Calculated properties

compound  symmetry  experiment  method  remark  formation energy [eV/atom]
calcium hafnium bismuth oxide (Ca2HfBiO6)  C2/m  -  DFT (PBEsol)  -  -2.6
YbSe2  I4/mcm  -  DFT (r2SCAN)  -  -1.5
Ba-Ag-Al compound BaAgAl  C2/m  -  DFT (r2SCAN)  -  -0.3
Mg3Co2Ga  P4/mmm  -  DFT (LDA)  doubtful: it includes the strain energy of another functional's geometry  0.1
scandium vanadium oxide (ScVO3)  R3c  -  OFR2  doubtful: it includes the strain energy of another functional's geometry  -3.0
Ta-W-Mo compound TaW3Mo4  Pmm2  -  PET-OMAD-S (machine-learned potential)  -  0.1
gallium selenide (GaSe)  C2/m  GaSe (phase not stated): formation enthalpy -38 kcal/mol (298 K)  r2SCAN+D3(BJ)  -  -0.7
barium nickel palladium oxide (BaNiPdO4)  Imma  -  r2SCAN+U  -  -1.4
ruthenium boride (Ru2B3)  P6_3/mmc  -  PET-OMat-S (machine-learned potential)  -  -0.3
thallium titanium sulfide (Tl2TiS4)  Pbca  -  DFT (r2SCAN)  -  -0.9
PbTe3  P4/mmm  -  SCAN  -  -0.2
KLaMo2O8  C2/c  -  hybrid DFT (HSE06)  -  -2.4
nickel palladium chloride (NiPdCl6)  P-31c  -  r2SCAN+U+rVV10  -  -0.7
AcCuOS  P4/nmm  -  DFT (r2SCAN)  -  -2.2
cesium lanthanum tin sulfide (CsLaSn4S10)  P-1  -  r2SCAN+rVV10  -  -0.9
Hf-Nb-Pd compound Hf3NbPd8  Immm  -  DFT (PBEsol)  -  -0.7